Computed values

r2SCAN+rVV10 gives C3N (C2/m) a volume of the unit cell (Z = 4) of 131.0 Å³ and a volume per atom of 8.190 Å³.

HSE06 gives InZn2 (C2/m) a unit cell volume of 114.1 Å³ and a number of formula units Z of 2.

r2SCAN predicts that body-centered tetragonal niobium(IV) oxide (I41/a) has a volume of the unit cell of 1129 Å³ and a number of atoms in the cell of 96.

PET-MAD-S 1.6 (machine-learned potential) gives ZrRuSi (Pnma) a volume of the conventional unit cell of 193.0 Å³ and a number of atoms in the cell of 12.

LDA predicts that Rb2SnSb2 (Ibam) has a cell volume V (20 atoms) of 807.6 Å³.

r2SCAN+rVV10 predicts that K3Ce3ZrS8 (R-3m) has a cell volume (hexagonal axes) of 1287 Å³ and a number of formula units Z of 3.

PET-OMat-S (machine-learned potential) gives Hg2SSe (Pmc21) a volume of the unit cell of 231.1 Å³ and a number of formula units Z of 2.

TM gives ZrTi2InB (P4/mmm) a unit cell volume of 86.42 Å³ and a number of formula units Z of 1.

PBEsol predicts that SrPbMo2O8 (I-4) has a unit cell volume of 349.4 Å³ and a number of atoms in the cell of 24.

PBEsol predicts that BaSnO3 (barium tin oxide) (R-3c) has a cell volume V (hexagonal axes, 30 atoms) of 421.6 Å³ and a volume per atom of 14.05 Å³.

r2SCAN+rVV10 gives Fr2RbTlBr6 (Fm-3m) a cell volume V of 1639 Å³, a number of formula units Z of 4 and a volume per atom of 40.98 Å³.

SevenNet-l3i5 (machine-learned potential) predicts that Zr4Ni3P8 (P-4m2) has a cell volume V of 228.9 Å³ and a number of atoms in the cell of 15.

r2SCAN predicts that Ta2O5 (I4/mmm) has a volume of the unit cell (Z = 16) of 1586 Å³ and a volume per atom of 14.16 Å³.

r2SCAN gives ZrTiC2 (P4/mmm) a conventional cell volume (4 atoms) of 46.91 Å³.

r2SCAN+rVV10 gives PdH6C4O4 (P21/m) a conventional cell volume (30 atoms) of 324.6 Å³ and a volume per atom of 10.82 Å³.

LDA predicts that Ga4Se3S (Cm) has a unit cell volume of 366.5 Å³ and a number of formula units Z of 2.

PBEsol predicts that YCu3As2 (P-3m1) has a cell volume of 94.32 Å³, a number of formula units Z of 1 and a volume per atom of 15.72 Å³.

r2SCAN gives LiZrP (P63/mmc) a volume of the unit cell of 89.10 Å³, a number of formula units Z of 2 and a volume per atom of 14.85 Å³.

PBEsol predicts that Ge2SnS2Te (P-3m1) has a unit cell volume of 136.2 Å³ and a number of atoms in the cell of 6.

PBEsol gives RuAl (P-6m2) a volume of the unit cell (Z = 1) of 27.44 Å³.

r2SCAN+rVV10 gives CoNb2Se4S2 (C2/m) a volume of the unit cell of 372.4 Å³ and a number of atoms in the cell of 18.

r2SCAN predicts that Sc3Ru2ZnN (Fd-3m) has a cell volume of 1698 Å³, a number of formula units Z of 16 and a volume per atom of 15.16 Å³.

r2SCAN gives Ce4Si3S12 (R3c) a unit cell volume (hexagonal axes) of 2584 Å³, a number of formula units Z of 6 and a volume per atom of 22.67 Å³.

BLYP gives GdIr2 (Fd-3m) a unit cell volume of 462.0 Å³ and a number of atoms in the cell of 24.